Y3Ga7Al2 [Cmmm] was studied in r2SCAN, where its mean net atomic charge of Y from Bader analysis equals 1.57 e, its mean net atomic charge of Ga from Bader analysis equals -0.97 e and its mean net atomic charge of Al from Bader analysis equals 1.05 e. Within r²SCAN+U, CaBiNiO(PO4)2 [Pnma, orthorhombic] is found to have a mean net atomic charge of Ca from Bader analysis of 1.69 e, a mean net atomic charge of Bi from Bader analysis of 2.26 e, a mean net atomic charge of Ni from Bader analysis of 1.42 e, a mean net atomic charge of P from Bader analysis of 3.86 e and a mean net atomic charge of O from Bader analysis of -1.45 e. Within r2SCAN, Hf4CoC2 [Cmcm] is found to have a mean net atomic charge of Hf from Bader analysis of 1.60 e, a mean net atomic charge of Co from Bader analysis of -2.03 e and a mean net atomic charge of C from Bader analysis of -2.18 e. CuNiFe2Cr8S16 [R3m] was studied in r2SCAN, where its mean net atomic charge of Cu from Bader analysis equals 0.61 e, its mean net atomic charge of Ni from Bader analysis equals 0.70 e, its mean net atomic charge of Fe from Bader analysis equals 1.21 e, its mean net atomic charge of Cr from Bader analysis equals 1.40 e and its mean net atomic charge of S from Bader analysis equals -0.93 e. Within r²SCAN+U, CuPt2RhO6 [Cmmm] is found to have a mean net atomic charge of Cu from Bader analysis of 1.18 e, a mean net atomic charge of Pt from Bader analysis of 1.60 e, a mean net atomic charge of Rh from Bader analysis of 1.11 e and a mean net atomic charge of O from Bader analysis of -0.92 e. Within r²SCAN+rVV10, C12H6N2O4Pb [Pmn21, orthorhombic] is found to have a mean net atomic charge of Pb from Bader analysis of 1.47 e, a mean net atomic charge of C from Bader analysis of 0.47 e, a mean net atomic charge of O from Bader analysis of -1.26 e, a mean net atomic charge of N from Bader analysis of -1.32 e and a mean net atomic charge of H from Bader analysis of 0.10 e. TiRhPtCu [F-43m, cubic] was studied in r2SCAN, where its mean net atomic charge of Ti from Bader analysis equals 1.61 e, its mean net atomic charge of Rh from Bader analysis equals -0.62 e, its mean net atomic charge of Pt from Bader analysis equals -1.13 e and its mean net atomic charge of Cu from Bader analysis equals 0.14 e. Cu2AuIn4 [R-3m, rhombohedral] was studied in r2SCAN, where its mean net atomic charge of Cu from Bader analysis equals -0.35 e, its mean net atomic charge of Au from Bader analysis equals -0.84 e and its mean net atomic charge of In from Bader analysis equals 0.39 e. TlInGa2I8 [I-4m2, tetragonal] was studied in r²SCAN+rVV10, where its mean net atomic charge of Tl from Bader analysis equals 0.64 e, its mean net atomic charge of In from Bader analysis equals 0.70 e, its mean net atomic charge of Ga from Bader analysis equals 1.06 e and its mean net atomic charge of I from Bader analysis equals -0.43 e. Within r²SCAN+rVV10, CuH10C10P2O2I [C2, monoclinic] is found to have a mean net atomic charge of Cu from Bader analysis of 0.35 e, a mean net atomic charge of H from Bader analysis of 0.18 e, a mean net atomic charge of C from Bader analysis of -0.20 e, a mean net atomic charge of P from Bader analysis of 1.38 e, a mean net atomic charge of O from Bader analysis of -1.17 e and a mean net atomic charge of I from Bader analysis of -0.50 e. Ba4Nd2Cd3Se10 [Cmc21, orthorhombic] was studied in r²SCAN+rVV10, where its mean net atomic charge of Ba from Bader analysis equals 1.46 e, its mean net atomic charge of Nd from Bader analysis equals 1.88 e, its mean net atomic charge of Cd from Bader analysis equals 0.76 e and its mean net atomic charge of Se from Bader analysis equals -1.19 e. Rb2PdF6 [Fm-3m, cubic] was studied in r2SCAN, where its mean net atomic charge of Rb from Bader analysis equals 0.92 e, its mean net atomic charge of Pd from Bader analysis equals 1.85 e and its mean net atomic charge of F from Bader analysis equals -0.62 e.